First-principles data

Sr$_{2}$BiGaS$_{5}$ (#36) by r2SCAN+rVV10 → effective mass of electrons along the crystallographic a axis 0.17 m_e, electron effective mass m$_{e}$* along the c direction 0.51 m_e, electron effective mass along b 0.98 m_e
Ba3F8 (Cm) by DFT-r2SCAN → electron effective mass m$_{e}$* at 4° from a 17 m_e, electron effective mass along b 40 m_e
MgSn2O2(PO4)2 (Fdd2) by DFT-r2SCAN → effective mass of electrons along the crystallographic a axis 0.42 m_e, electron effective mass m$_{e}$* along the c direction 0.46 m_e, electron effective mass along b 0.46 m_e
C$_{12}$H$_{8}$Cl$_{2}$FeN$_{4}$ (#14) by r2SCAN+rVV10 → effective mass of electrons along the crystallographic a axis 1.6 m_e, electron effective mass along b 5.4 m_e, m$_{e}$* (⊥ ab) 13 m_e
C$_{14}$H$_{17}$FO$_{4}$ (#2) by r2SCAN+rVV10 → electron effective mass at 20° from the b axis 2.7 m_e, effective electron mass at 21° to the [1−10] direction 5.0 m_e
IrHBr4 (C2/c) by r2SCAN+rVV10 → electron effective mass along [101] 0.57 m_e, effective electron mass at 4° to the [10−1] direction 10 m_e, electron effective mass along b 11 m_e
KSr$_{2}$RuO$_{5}$ (#71) by DFT-r2SCAN → effective mass of electrons along the crystallographic a axis 1.2 m_e, electron effective mass m$_{e}$* along the c direction 27 m_e
Ag$_{2}$PtF$_{6}$ (#136) by DFT-r2SCAN → ab-plane effective electron mass 0.96 m_e
LiBaScCl$_{6}$ (#163) by r2SCAN+rVV10 → ab-plane effective electron mass 17 m_e, electron effective mass m$_{e}$* along the c direction 15 m_e
Na$_{2}$PdSeS (#36) by DFT-r2SCAN → effective mass of electrons along the crystallographic a axis 0.27 m_e, electron effective mass m$_{e}$* along the c direction 1.2 m_e, electron effective mass along b 5.3 m_e
KNaMgCl$_{4}$ (#11) by r2SCAN+rVV10 → electron effective mass at 3° from the c axis 0.43 m_e, effective electron mass at 3° to the a* axis 0.44 m_e, electron effective mass along b 0.45 m_e
C$_{12}$H$_{26}$Cl$_{2}$N$_{2}$O$_{4}$Pd (#2) by r2SCAN+rVV10 → effective electron mass at 2° to the [1−10] direction 5.0 m_e, effective electron mass at 12° to the [110] direction 20 m_e
CsSbO$_{3}$ (#148) by DFT-r2SCAN → ab-plane effective electron mass 0.39 m_e, electron effective mass m$_{e}$* along the c direction 0.68 m_e
Ag$_{2}$Sc$_{2}$NpS$_{6}$ (#12) by DFT-r2SCAN → electron effective mass along b 2.8 m_e, effective electron mass at 2° to the a* axis 7.4 m_e, electron effective mass at 2° from the c axis 14 m_e
Li$_{4}$CeSm$_{3}$S$_{8}$ (#166) by DFT-r2SCAN → ab-plane effective electron mass 0.54 m_e, electron effective mass m$_{e}$* along the c direction 0.60 m_e
β-In(IO$_{3}$)$_{3}$ by r2SCAN+rVV10 → ab-plane effective electron mass 1.0 m_e, electron effective mass m$_{e}$* along the c direction 1.0 m_e